Simulation summary

| Formula | Space group | Theory | Net moment [μB/formula unit] |
|---|---|---|---|
| YTaGe (yttrium tantalum germanide) | I4/mmm, #139 | r²SCAN | 0.00 |